Computed values

Pb2SnSTe2 (space group P3m1) by vdW-DF3-opt2 → unit cell volume 184.6 Å³, number of atoms in the cell 6, volume per atom 30.77 Å³